Calculated properties

Formula  Symmetry  Case  Functional  Remark  Theoretical band gap [eV]
IrRhSi2  P2_1/m, #11  superlattice period 1 + 1  SCAN  -  0.00
CaMg2VO4  Cmmm, #65  -  HSE06  not the ground state  1.60